DFT results

Within r2SCAN+rVV10, Cs2FeAlSe4 (C2) is found to have a magnetic moment of 0.00 μB/formula unit.

Within r2SCAN+rVV10, Cd30TiSe32 (P-43m, #215) is found to have a magnetic moment of 0.00 μB/formula unit.

Fe4CoNiSn6 (Immm, #71) was studied in GGA-PBEsol (remark: another spin order may be lower), where its magnetic moment equals 4.58 μB/formula unit.

Within r²SCAN, Fe2CoAl (P4/nmm) is found to have a magnetic moment of 6.23 μB/formula unit.